NdNi2Sn2 (space group #139); r²SCAN; number of electrons in occupied 5p states per Sn atom: 3.0; barycentre of the filled part of the Sn 5p band referenced to the Fermi energy: -2.99 eV
Ca2Mn(BO3)2 (space group #12); r²SCAN+U; volume per atom: 10.8 Å³ per atom
MgPdO3 (space group #161), calculated at 600 K; r²SCAN; lattice thermal conductivity κ_L in the a direction: 14 W m⁻¹ K⁻¹; κ_lat (b axis): 14 W m⁻¹ K⁻¹; c-axis phonon thermal conductivity k_ph: 18 W m⁻¹ K⁻¹
Ca2Ga3Al (space group Fmmm); r²SCAN; nearest-neighbour spacing d(Ga–Ga): 2.46 Å; distance between the nearest gallium and aluminum atoms: 2.49 Å; distance between the nearest calcium and gallium atoms: 3.27 Å; distance between the nearest calcium and aluminum atoms: 3.30 Å
Tl2PtBrCl5 (space group #107); r²SCAN+rVV10 shifted to the HSE06 gap; ordinary index n_o at 589 nm (E ⊥ c): 2.29; refractive index along the c axis at 589 nm: 2.35
Pd6AlSb2 (space group #189); r²SCAN; Pd 4d projected DOS at the Fermi level (states/eV per Pd atom): 0.11; Al 3p projected DOS at the Fermi level (states/eV per Al atom): 0.11; Sb 5s projected DOS at the Fermi level (states/eV per Sb atom): 0.068; Sb 5p projected DOS at the Fermi level (states/eV per Sb atom): 0.25
Y3CuSnS7 (space group #173), valence-band holes; r²SCAN+SOC; maximum power factor per unit relaxation time (PF/τ) at room temperature: 5.5 ×10¹⁰ W/(m K² s); maximum power factor per unit relaxation time (PF/τ) at 600 K: 7.3 ×10¹⁰ W/(m K² s); maximum power factor per unit relaxation time (PF/τ) at 900 K: 7.1 ×10¹⁰ W/(m K² s)
Ag2Pb2US6 (space group #12); r²SCAN+rVV10; average electron effective mass: 44.00 m_0
TiCu2Al on ZnSe(001); r²SCAN; interface energy per unit area: 0.85 J/m²
Y2Fe17C2 (space group C2/m); r²SCAN; yttrium electric field gradient (V_zz): 6.44 ×10²¹ V/m²; Y-site field-gradient asymmetry parameter: 0.70; carbon electric field gradient (V_zz): 0.82 ×10²¹ V/m²; C-site field-gradient asymmetry parameter: 0.37
glassy aluminum yttrium silicon tantalum oxide (Al0.42Y0.36Si0.14Ta0.08O1.65); r²SCAN (remark: a learned potential made the glass); per-atom formation energy: -3.345 eV per atom
Rb3CuCl4 (space group Pmn21); r²SCAN+rVV10; copper electric field gradient (V_zz): 12.5 ×10²¹ V/m²; Cu-site field-gradient asymmetry parameter: 0.06; unsigned quadrupole coupling constant (QCC) of Cu: 66.7 MHz; highest nuclear quadrupole resonance frequency of copper: 33.4 MHz
Sr2FeAsO6 (space group Fm-3m); r²SCAN+U shifted to the HSE06 gap; direct absorption onset at α = 10 μm⁻¹: 3.90 eV; linear absorption coefficient (direct transitions, 589 nm): 0.00 per μm; photovoltaic efficiency limit of a 0.5 μm film from direct optical transitions: 1.4 %
PbSn(BO3)2 (space group R-3); r²SCAN; net spin moment: 0.00 μ_B/atom
RbAuF4 (space group #140), valence-band holes; r²SCAN+SOC (remark: The holes are so heavy that they may hop rather than move in bands, which the calculation assumes); Seebeck coefficient at 900 K and a carrier concentration of 1e+18 cm⁻³: 840 μV K⁻¹; Seebeck coefficient at 900 K and a carrier concentration of 1e+19 cm⁻³: 641 μV K⁻¹; Seebeck coefficient at 900 K and a carrier concentration of 1e+20 cm⁻³: 442 μV K⁻¹; Seebeck coefficient at 900 K and a carrier concentration of 1e+21 cm⁻³: 240 μV K⁻¹
Sb2O3 (space group #167); r²SCAN; median of the optical transition energies: 6.195 eV
Mg2CdTe3 (space group Cmc21), Li on Mg's site; r²SCAN+rVV10, against HSE06's band edges; acceptor transition level of the dopant relative to the valence-band maximum: 0.49 eV; depth of the defect's deepest level from the nearer band edge: 0.49 eV
Sr3LaNb3O12 (space group R3); r²SCAN; in-plane electron effective mass m*_ab: 1.8 m_0; c-axis electron effective mass: 9.3 m_0
spinel Sn3N4; rVV10; polycrystalline shear modulus G: 89.7 GPa; isotropic Young's modulus: 224 GPa; ν_iso: 0.250; C11: 228 GPa; C12: 110 GPa; C13: 110 GPa [experimental value: shear modulus 64 GPa (γ, spinel, nanoindentation)]
SmPdSn (space group Pnma); r²SCAN; R at λ = 450 nm: 39 %; R at λ = 550 nm: 41 %; R at λ = 633 nm: 45 %; R at λ = 650 nm: 46 %
silver subfluoride (Ag2F) (space group P-3m1); r²SCAN; luminous transmittance of a 10 nm thick film: 92 %; width of the energy range where the principal components of Re ε differ in sign: 1.27 eV; average imaginary part of the interband relative permittivity (800–2500 nm): 0.00
CrW3S8 (space group #187); r²SCAN+rVV10; DOS(E_F) (with SOC): 0.08 per eV per atom; spin-orbit-corrected cohesive energy E_coh: 5.20 eV per atom
C17H16O (space group #4); r²SCAN+rVV10 shifted to the HSE06 gap; long-wavelength index of refraction: 1.82; ion-clamped dielectric constant: 3.30; real refractive index (589 nm): 1.87; birefringence in the long-wavelength limit: 0.259; refractive-index anisotropy at 589 nm: 0.316; V_d: 19
Ni2SnSb, (010) film, about 10 Å thick (on the ordered crystal's own axes), with In for the outermost Sn; HSE; theoretical band gap: 0.00 eV